| Crystal | Space group | Functional | Remark | Result |
|---|---|---|---|---|
| orthorhombic AgTaS3 | Cmcm | vdW-DF3-opt2 | - | volume of the conventional unit cell 367.6 Å³; number of atoms in the cell 20 |
| trigonal Mg2ScS3 | P-3m1 | r2SCAN+rVV10 | - | volume of the conventional unit cell 210.2 Å³; number of formula units Z 2 |
| tetragonal CsRbNiH4 | I-4m2 | HSE06 hybrid DFT | - | volume of the conventional unit cell 307.8 Å³; number of formula units Z 2 |
| AlCu | P-1 | r2SCAN meta-GGA | - | volume of the conventional unit cell 136.7 Å³; number of atoms in the cell 10; volume per atom 13.67 Å³ |
| Co2Rh4GaAl | R-3m | r2SCAN meta-GGA | - | volume of the conventional unit cell (hexagonal axes, 24 atoms) 313.2 Å³ |
| ZrVCl6 | Fm-3m | SevenNet-0 (machine-learned potential) | not the ground state | volume of the conventional unit cell 1010 Å³; number of atoms in the cell 32 |
| LiTaB3 | R-3m | r2SCAN+rVV10 | - | volume of the conventional unit cell (hexagonal axes) 308.1 Å³; number of atoms in the cell 30 |
| triclinic HgPF6Br | P1 | PET-MAD-S 1.6+D3(BJ) (machine-learned potential) | - | volume of the conventional unit cell (9 atoms) 141.0 Å³; volume per atom 15.66 Å³ |